Formula; Symmetry; System; Theory; Remark; μ_loc (topmost Mn atoms) [Bohr magnetons]
(112̄0)-oriented Sm₃MnGaS₇ surface; P6₃; outermost layer Sm, subsurface SmS₂; r²SCAN; 4f moments left out; 4.16